DFT results

LaSc2S4Cl (P4/mmm) | PBEsol | conventional cell volume (8 atoms) 222.1 Å³